Rb2CrH5 (rubidium chromium hydride) [#123]
functional: DFT (r2SCAN)
largest site-resolved magnetic moment: 2.20 Bohr magnetons
volume magnetization μ_0M: 0.00 T
lowest energy among non-FM spin configurations, referenced to FM: -51 meV per magnetic atom

CsFeF4 [P4/mmm]
functional: r2SCAN+U
largest site-resolved magnetic moment: 4.03 Bohr magnetons
volume magnetization μ_0M: 0.00 T
lowest energy among non-FM spin configurations, referenced to FM: -107 meV per magnetic atom